DFT results

When interstitial H in AgPS (Pnma) is calculated with HSE, the transition level above valence band (+1/-1) is 0.57 eV and the transition level below conduction band (+1/-1) is 0.32 eV.
We ran r²SCAN on substitutional Ga on the Zr site complexed with substitutional La on the Zr site in baddeleyite (ZrO2) (remark: the host may rearrange around Ga_Zr–La_Zr(0)) and found that its transition level above valence band (0/-2) is 0.84 eV.
When substitutional P on the Si site complexed with substitutional P on the Si site in β-Si3N4 (P63/m, no. 176) is calculated with PBE0 (remark: some electrons of P_Si–P_Si(-4) may be the host's own; P_Si–P_Si(-4) may not be converged), the transition level above valence band (-2/-4) is 5.79 eV.
We ran PBE0 on substitutional La on the Hf site complexed with substitutional Ti on the Hf site in ZrHfO4 (Pc, no. 7) (long-range-ordered alloy) (remark: the host may rearrange around La_Hf–Ti_Hf(+1)) and found that its transition level above valence band (+1/0) is 0.98 eV.
We ran HSE on the O vacancy in NbLi5O5 (C2/m, no. 12) (site multiplicity 4, Wyckoff letter i, coordinates 0.16, 0, 0.82) (remark: further charges may be stable) and found that its transition level above valence band (+2/+1) is 4.00 eV, its transition level below conduction band (+2/+1) is 0.63 eV, its transition level above valence band (+1/0) is 4.32 eV and its transition level below conduction band (+1/0) is 0.31 eV.
When substitutional F on the O site complexed with the Y vacancy in cubic Y2O3 is calculated with HSE (remark: the host may rearrange around F_O–v_Y(+1)), the transition level above valence band (+1/-2) is 1.59 eV and the transition level below conduction band (+1/-2) is 4.07 eV.
We ran DD-RSH-CAM on substitutional P on the Si site in Tl2SiS3 (P-1, no. 2) and found that its transition level above valence band (+1/-1) is 1.75 eV and its transition level below conduction band (+1/-1) is 1.17 eV.
We ran HSE on a S interstitial in CdHg3S4 (Pmn21, no. 31) (remark: further charges may be stable) and found that its transition level above valence band (+4/+2) is 0.09 eV, its transition level below conduction band (+4/+2) is 0.80 eV, its transition level above valence band (+2/0) is 0.60 eV and its transition level below conduction band (+2/0) is 0.29 eV.
We ran PBE0 on substitutional Ga on the Si site complexed with substitutional Sn on the Si site in low quartz (SiO2) (remark: the host may rearrange around Ga_Si–Sn_Si(+1)) and found that its transition level above valence band (+1/0) is 0.56 eV.
When the Be vacancy in BeNa2SiO4 (P21/c, no. 14) is calculated with HSE, the transition level above valence band (-1/-2) is 2.24 eV and the transition level below conduction band (-1/-2) is 4.29 eV.
When substitutional B on the Mg site complexed with substitutional Ti on the Mg site in MgO is calculated with HSE (remark: B_Mg–Ti_Mg can rearrange into a lower defect), the transition level above valence band (+3/+2) is 3.04 eV, the transition level below conduction band (+3/+2) is 3.50 eV, the transition level above valence band (+2/+1) is 4.89 eV, the transition level below conduction band (+2/+1) is 1.65 eV, the transition level above valence band (+1/0) is 5.72 eV and the transition level below conduction band (+1/0) is 0.83 eV.
When the Pd vacancy in PdGeS3 (C2/m, no. 12) is calculated with HSE, the transition level above valence band (+2/+1) is 0.28 eV, the transition level below conduction band (+2/+1) is 1.95 eV, the transition level above valence band (+1/0) is 0.30 eV, the transition level below conduction band (+1/0) is 1.92 eV, the transition level above valence band (0/-1) is 0.98 eV and the transition level below conduction band (0/-1) is 1.24 eV.
When the O vacancy in In2Sc4O9 (P-3c1, no. 165) (6f position, fractional coordinates 0.31, 0, 0.25) is calculated with r²SCAN with HSE06 band edges, the transition level above valence band (-1/-2) is 4.98 eV and the transition level below conduction band (-1/-2) is 0.44 eV.
We ran r²SCAN with HSE06 band edges on Pt on Ta's site in B-Ta2O5 (C2/c) and found that its transition level above valence band (-2/-3) is 3.99 eV and its transition level below conduction band (-2/-3) is 0.71 eV.
We ran HSE on In on Bi's site in Bi3InMo2O12 (C2/c) (site 4e at 0 0.16 0.25) and found that its transition level above valence band (+4/+3) is 0.39 eV, its transition level below conduction band (+4/+3) is 3.57 eV, its transition level above valence band (0/-1) is 3.09 eV, its transition level below conduction band (0/-1) is 0.87 eV, its transition level above valence band (-1/-2) is 3.36 eV and its transition level below conduction band (-1/-2) is 0.59 eV.
We ran r²SCAN with HSE06 band edges on substitutional Cl on the O site in VScO4 (Cmcm, no. 63) (at (0, 0.24, 0.04), Wyckoff 8f) (remark: further charges may be stable) and found that its transition level above valence band (+1/0) is 3.27 eV and its transition level below conduction band (+1/0) is 1.36 eV.
We ran r²SCAN on substitutional B on the Si site complexed with substitutional C on the N site in sinoite (Si2N2O) (remark: B_Si–C_N can rearrange into a lower defect) and found that its transition level above valence band (0/-1) is 0.87 eV and its transition level above valence band (-1/-2) is 3.46 eV.
We ran r²SCAN+rVV10 with HSE06 band edges on the Zn vacancy in ZnCuAgSiTe4 (I-4, no. 82) (remark: further charges may be stable) and found that its transition level above valence band (-1/-2) is 0.15 eV and its transition level below conduction band (-1/-2) is 0.83 eV.
We ran HSE on substitutional F on the S site in Al2BiS4 (P4/nnc, no. 126) (remark: further charges may be stable) and found that its transition level above valence band (+1/-1) is 2.35 eV and its transition level below conduction band (+1/-1) is 1.03 eV.
When O on N's site in Ti3O3N2 (Cmcm) is calculated with r²SCAN with HSE06 band edges (remark: further charges may be stable), the transition level above valence band (+1/0) is 2.72 eV and the transition level below conduction band (+1/0) is 0.01 eV.
We ran r²SCAN on substitutional Ta on the Ga site in a-GaO (atomic ratio Ga:O = 40:60) (site-averaged) (remark: the same calculation in HSE06 failed its lab check; a learned potential made the glass) and found that its transition level above valence band (+2/0) is 2.92 eV.
We ran HSE on N on Se's site in Cu2HgGeTe2Se2 (C2) and found that its transition level above valence band (0/-1) is 0.06 eV and its transition level below conduction band (0/-1) is 0.36 eV.
We ran r²SCAN on substitutional O on the N site complexed with substitutional O on the N site in GaN and found that its transition level above valence band (+2/0) is 2.52 eV.
We ran HSE on substitutional N on the O site in stillwellite-type LaSiBO5 (P31, no. 144) (Wyckoff position 3a (0.33, 0.14, 0.31)) and found that its transition level above valence band (+1/0) is 0.63 eV, its transition level below conduction band (+1/0) is 6.55 eV, its transition level above valence band (0/-1) is 1.89 eV and its transition level below conduction band (0/-1) is 5.29 eV.
We ran HSE on Sn on the Zn site in SnZnF6 (R-3, no. 148) (remark: further charges may be stable) and found that its transition level above valence band (+2/0) is 4.16 eV and its transition level below conduction band (+2/0) is 2.20 eV.
We ran HSE on a Sb interstitial in stibioclaudetite (SbAsO3) and found that its transition level above valence band (+3/+1) is 1.86 eV, its transition level below conduction band (+3/+1) is 2.64 eV, its transition level above valence band (-1/-3) is 4.12 eV and its transition level below conduction band (-1/-3) is 0.38 eV.
We ran HSE on Li on Cd's site in MgCd3O4 (P-43m) and found that its transition level above valence band (+1/-1) is 0.62 eV and its transition level below conduction band (+1/-1) is 1.21 eV.
We ran r²SCAN with HSE06 band edges on substitutional Nd on the Zn site in BeZn3Se4 (P-43m, no. 215) (remark: further charges may be stable; 4f levels left out) and found that its transition level above valence band (+1/-1) is 2.73 eV and its transition level below conduction band (+1/-1) is 0.26 eV.
When substitutional C complexed with substitutional Sb in Si is calculated with HSE, the transition level above valence band (+1/0) is 1.02 eV, the transition level below conduction band (+1/0) is 0.12 eV, the transition level above valence band (0/-1) is 1.11 eV and the transition level below conduction band (0/-1) is 0.03 eV.
We ran DD-RSH-CAM on the S vacancy in rock salt CdS (Fm-3m, no. 225) (remark: further charges may be stable) and found that its transition level above valence band (+2/+1) is 1.56 eV, its transition level below conduction band (+2/+1) is 0.01 eV, its transition level above valence band (+1/0) is 1.57 eV and its transition level below conduction band (+1/0) is 0.00 eV.
We ran DD-RSH-CAM on Cd on Mg's site in Mg2Cd3Se5 (I-4m2) (remark: further charges may be stable) and found that its transition level above valence band (+2/0) is 0.13 eV and its transition level below conduction band (+2/0) is 2.80 eV.
When Sr vacancy in Sr3B6O11F2 (P21) (site 2a at 0.44 0.64 0.47) is calculated with r²SCAN with HSE06 band edges, the transition level above valence band (-1/-2) is 2.30 eV and the transition level below conduction band (-1/-2) is 4.94 eV.